First-principles data

- InSeCl7 (P1, no. 1): PET-MAD-S 1.6+D3(BJ) (machine-learned potential) bulk modulus 11 GPa
- C11H13NO3S (P-1, no. 2): r²SCAN+rVV10 electrons per atom (filled shells, C 2p) 2.9, band centre from the valence band top (filled shells, C 2p) -4.87 eV, electrons per atom (filled shells, H 1s) 0.7, band centre from the valence band top (filled shells, H 1s) -5.15 eV, electrons per atom (filled shells, O 2p) 4.7, band centre from the valence band top (filled shells, O 2p) -3.75 eV
- TbPt2Si(101) slab (Pnma, no. 62), Tb-terminated, with Tb and Pt2Si beneath: DFT (r2SCAN) work function 3.1 eV
- HfMoO4 (I41/amd, no. 141): r²SCAN+U site moments (Mo) 1.31 μB
- NH4BPO4F (P213, no. 198): DFT (r2SCAN) (remark: has imaginary modes; without LO-TO splitting) top optical phonon 3504 cm⁻¹
- La4Co3O9 (Pnma): r²SCAN+U shifted to the HSE06 gap onset of direct absorption at 1 per μm 3.70 eV, calculated onset above band gap 0.42 eV, onset of direct absorption at 10 per μm 4.65 eV, direct absorption at 589 nm 0.00 per μm, efficiency of an ideal solar cell 0.5 μm thick by direct absorption 0.7 %
- Hf2NbFe8Al (P3m1, no. 156): the RPA on formation and cohesion (on r²SCAN's orbitals) formation energy by the RPA -0.219 eV per atom, cohesive energy by the RPA 4.94 eV per atom
- LiAlSi2O6 (C2/c, no. 15): DFT (r2SCAN) bulk over shear modulus 1.72, longitudinal sound speed 9.07 km/s, transverse sound speed 5.19 km/s, mean sound speed 5.77 km/s, Debye temperature 804 K, minimum lattice thermal conductivity 2.4 W/(m K) [observed: longitudinal speed of sound 9.2 km/s (spodumene, single crystal, average over directions, extrapolated from high pressure to atmospheric, natural crystal, ultrasonic pulse), transverse speed of sound 4813 m/s (spodumene, isotropic Voigt-Reuss-Hill average from single-crystal elastic constants)]
- Y4Ir3Ga (Pmm2, no. 25): DFT (r2SCAN) resistivity times mean free path along worst axis 60.0 ×10⁻¹⁶ Ω m²
- CrCo2GaC (P4/mmm): r²SCAN+SOC orbital moments (spins along c, C) -0.003 μB, orbital moments (spins along a, Co) 0.044 μB, orbital moments (spins along a, C) 0.001 μB
- In6TeO12 (R-3, no. 148): DFT (r2SCAN) energy of the cheapest swap of two unlike atoms 2.82 eV
- Bi2MgO4 (C2/m, no. 12), chlorine substituting for oxygen, site 4i at 0.38 0 0.55: r²SCAN with HSE06 band edges zero phonon line (hole capture at charge 0) 2.90 eV, relaxation energy (hole capture at charge 0) 1.19 eV, mean phonon energy (hole capture at charge 0) 32 meV, lower bound on the Huang Rhys factor (hole capture at charge 0) 37.2, classical barrier to nonradiative capture (hole capture at charge 0) 0.61 eV, emission peak if radiative (hole capture at charge 0) 1.71 eV
- PtAu2F8 (P-1, no. 2): r²SCAN+rVV10 vibrational free energy (50 K) 51 meV/atom, vibrational free energy (100 K) 48 meV/atom, vibrational free energy (200 K) 32 meV/atom, vibrational free energy (298 K) 9 meV/atom, vibrational free energy (600 K) -103 meV/atom, vibrational free energy (1000 K) -308 meV/atom
- MnIrO6 (C2, no. 5): r²SCAN+rVV10 shifted to the HSE06 gap refractive index at long wavelengths 3.23, electronic permittivity 10.5, refractive index at 589 nm 3.98, birefringence at long wavelengths 0.765, birefringence at 589 nm 0.903, onset of direct absorption at 1 per μm 1.61 eV
- LaZnPO (P4/nmm), S on P's site: r²SCAN with HSE06 band edges transition level above valence band (+1/0) 1.43 eV, transition level below conduction band (+1/0) 0.01 eV
- Fm-3m Cu(110) on Ia-3d Y3Al5O12(110): r²SCAN+rVV10 shortest distance across 1.87 Å
- RbAuUTeSe2 (Cmcm): r²SCAN+rVV10 shifted to the HSE06 gap calculated onset above band gap 0.31 eV, onset of direct absorption at 10 per μm 1.75 eV, direct absorption at 589 nm 5.6 per μm, efficiency of an ideal solar cell 0.5 μm thick by direct absorption 22.5 %
- Ag2CdGeS4(110) slab (Pmn21, no. 31): DFT (r2SCAN) surface energy 0.3 J/m²
- amorphous Si56C31H7O6 (density 2.171 g/cm³): r²SCAN+rVV10 (remark: a learned potential made the glass; this method failed its lab check; its conductivities tend to be low) Allen-Feldman thermal conductivity at 300 K 0.665 W/(m K), thermal diffusivity at 300 K 0.397 mm²/s
- Cr2Ni6Rh (Fmmm, no. 69): DFT (r2SCAN) magnetisation 0.36 T, spin polarisation at Fermi level -18 %
- PtPd2Cu(010) slab (Cmcm, no. 63), 7.7 Å film: DFT (PBEsol) (remark: doubtful) density of states within about 0.2 eV of the Fermi level 1.439 states/eV per atom
- MgGaAlO4 (Imma, no. 74): DFT (r2SCAN) shear modulus 113 GPa, Young's modulus 284 GPa
- Sn2MoO6 (Cc, no. 9): r²SCAN+U (remark: not an altermagnet) spin polarisation of a current along its best direction 0.00 %, largest altermagnetic splitting 0.00 eV, mean altermagnetic splitting 0.000 eV
- PbSbO2Br (Cmcm, no. 63): r²SCAN shifted to the HSE06 gap refractive index at long wavelengths 2.33, electronic permittivity 5.42, refractive index at 589 nm 2.44, birefringence at long wavelengths 0.132, birefringence at 589 nm 0.138, Abbe number 16